First-principles data

Formula  Space group  Method  Atomic volume [Å³ per atom]
lithium silver tantalum selenide LiAg2TaSe4  P-42m  MS-B86bl  30.8